Calculated properties

CrPdF6 (space group No. 2); r2SCAN+U; volume of the unit cell (Z = 1) 95.84 Å³
Li2CeMgSe4 (space group P2/m); DFT (r2SCAN); volume of the unit cell 178.6 Å³; number of formula units Z 1
RhB2 (space group No. 59); PET-OMAD-S (machine-learned potential); volume of the unit cell (6 atoms) 54.02 Å³; volume per atom 9.003 Å³
HfSnO4 (space group C2/c); DFT (r2SCAN); volume of the unit cell 271.9 Å³; number of formula units Z 4
Ti3Zr3GeSi2 (space group No. 189); DFT (r2SCAN); volume of the unit cell 159.9 Å³; number of formula units Z 1; volume per atom 17.77 Å³
Cr3Ni2RbCsO12 (space group No. 198); r2SCAN+U; volume of the unit cell 1113 Å³; number of atoms in the cell 76
SnGeSi2O8 (space group No. 6); SevenNet-l3i5+D3(BJ) (machine-learned potential); volume of the unit cell 111.9 Å³; number of formula units Z 1; volume per atom 9.327 Å³
CrS2 (space group Pa-3); DFT (LDA); volume of the unit cell (12 atoms) 173.3 Å³
Ga4AlInN6 (space group Cmmm); PET-OMat-S (machine-learned potential); volume of the unit cell (24 atoms) 244.6 Å³
BiBa4AsO (space group No. 63); r2SCAN+rVV10; volume of the unit cell (Z = 4) 976.4 Å³
Sn2AlNb5 (space group No. 140); DFT (r2SCAN); volume of the unit cell 591.0 Å³; number of atoms in the cell 32; volume per atom 18.47 Å³
eta2-AlCu (space group C2/m); DFT (r2SCAN); volume of the unit cell (Z = 10) 273.5 Å³
CaRb2Cl2I2 (space group No. 139); DFT-PBEsol; volume of the unit cell (14 atoms) 518.7 Å³; volume per atom 37.05 Å³
Sc2Mg2O5 (space group No. 166); r2SCAN+rVV10; volume of the unit cell (hexagonal axes, 54 atoms) 590.8 Å³; volume per atom 10.94 Å³
B5Al2P4As3 (space group No. 160); DFT-PBEsol; volume of the unit cell (hexagonal axes, 42 atoms) 613.8 Å³
Rb2NiAs2 (space group Cmcm); DFT (r2SCAN); volume of the unit cell (Z = 4) 580.8 Å³
CoFe2V (space group No. 216); DFT (r2SCAN); volume of the unit cell 188.5 Å³; number of atoms in the cell 16
USc3Rb4Se8 (space group No. 166); r2SCAN+rVV10; volume of the unit cell (hexagonal axes) 1360 Å³; number of formula units Z 3
ordered Sn0.75Si0.25 (space group No. 2); DFT (r2SCAN); volume of the unit cell (80 atoms) 2492 Å³
monoclinic La2SiO5; DFT (r2SCAN); volume of the unit cell 469.1 Å³; number of formula units Z 4
PdCo9 (space group No. 38); DFT (r2SCAN); volume of the unit cell (20 atoms) 223.0 Å³; volume per atom 11.15 Å³
NiIrGeSi (space group No. 99); DFT-PBEsol; volume of the unit cell (4 atoms) 52.89 Å³; volume per atom 13.22 Å³
YC7 (space group No. 12); DFT (r2SCAN); volume of the unit cell 329.6 Å³; number of atoms in the cell 32
Fe (space group No. 225); DFT-PBE (remark: doubtful); volume of the unit cell 41.51 Å³; number of atoms in the cell 4
Cr2TaB4 (space group No. 71); MACE-MPA-0 (machine-learned potential); volume of the unit cell 122.7 Å³; number of atoms in the cell 14
Rh2AuTi3 (space group No. 123); DFT-PBEsol; volume of the unit cell 90.57 Å³; number of atoms in the cell 6
ordered Sn0.6Ge0.4 (space group No. 74); PET-OMAD-S (machine-learned potential); volume of the unit cell 595.1 Å³; number of atoms in the cell 20; volume per atom 29.75 Å³
Sn3Mo4Zr8CaB20 (space group No. 162); DFT (r2SCAN); volume of the unit cell 905.8 Å³; number of atoms in the cell 72
In2RhLi (space group No. 225); PET-OMat-S (machine-learned potential); volume of the unit cell (16 atoms) 277.9 Å³
AuBaGe (space group No. 187); PET-OMat-S (machine-learned potential); volume of the unit cell 86.51 Å³; number of atoms in the cell 3
Yb6Nb13C18 (space group R-3); DFT (r2SCAN); volume of the unit cell (hexagonal axes, 111 atoms) 1363 Å³
Bi2Sc6SbTe3 (space group No. 12); hybrid DFT (HSE06); volume of the unit cell 618.0 Å³; number of atoms in the cell 24; volume per atom 25.75 Å³